triclinic SrCaAl2Si2N6 in #1 was studied in r²SCAN (remark: signs depend on the cell's orientation), where its piezoelectric charge coefficient d11 equals 0.8 pC/N, its piezoelectric charge coefficient d12 equals -1.1 pC/N, its piezoelectric charge coefficient d13 equals -0.8 pC/N, its piezoelectric charge coefficient d14 equals 0.7 pC/N, its piezoelectric charge coefficient d15 equals 1.7 pC/N and its piezoelectric charge coefficient d16 equals -0.2 pC/N.